When RuAl4 (Cmmm) is calculated with r2SCAN, the M_tot is 0.00 μB per formula unit.

We ran r2SCAN+U on KSrCoF6 (Cm) and found that its M_tot is 0.00 μB per formula unit.

When nickel(III) fluoride (R-3) is calculated with r2SCAN, the M_tot is 1.0 μB per formula unit.

When Li4Mg12Al4SiAs12 (I23) is calculated with HSE06, the M_tot is 0.00 μB per formula unit.